Computed values

| crystal | symmetry | system | functional | result |
|---|---|---|---|---|
| InGa2Al3P6 | P3m1 | - | GGA-PBEsol | bulk elastic modulus 82 GPa |
| Cs4 H2 I3 P1 | Fmm2, No. 42 | - | diffusion Monte Carlo on cohesion (with LDA's fixed nodes) | DMC cohesive energy 2.78 eV atom⁻¹ |
| Ba1 Ge1 O3 | R-3, No. 148 | biaxial ε∥ = +0.5%, (11-20) plane | PET-MAD-S 1.6 (machine-learned potential) | energy relative to the unstrained structure 0.426 meV per atom; mean in-plane stress σ∥ (positive = tensile) 0.917 GPa |
| Mn1 O6 Sc1 Sr2 | Fm-3m, No. 225 | - | r2SCAN+U | plasma energy ħω_p 2.16 eV; √⟨v_F²⟩ 2.91 ×10⁵ m/s; interconnect figure of merit ρλ 31.7 ×10⁻¹⁶ Ω m²; spin polarization of the current -100 % |
| HgZn2S3 | P3m1 | (11-20) surface, 3.9 Å film | PET-OMat-S+D3(BJ) (machine-learned potential) | γ_surf 0.43 J/m² |
| ZnSiO3 | R32 | - | rigid-ion Morse (force field) | Hill shear modulus 73.65 GPa; Young's modulus (Voigt–Reuss–Hill average) 198.7 GPa; C11 344.9 GPa; C12 187.5 GPa; C13 110.4 GPa; C33 473.1 GPa |
| Al3 Cu2 Pd1 Sc1 Zr2 | Amm2, No. 38 | - | GGA-PBEsol | bulk elastic modulus 128 GPa |
| Ni2 Te3 V1 | P6_3/mmc, No. 194 | - | a learned potential, on slabs that it relaxed and DFT didn't | area-weighted surface energy of the Wulff shape (MLIP-relaxed slabs, no DFT relaxation) 0.543 J/m²; fractional contribution of the dominant facet family to the Wulff surface area, using MLFF-relaxed rather than DFT-relaxed slabs 90 %; flatness of the Wulff polyhedron based on surface slabs relaxed only with a machine-learned force field 1; elongation of the equilibrium crystal shape from slabs relaxed with a machine-learned potential rather than DFT 1.04; equilibrium morphology sphericity (slabs optimised by ML potential, not by DFT) 0.92 |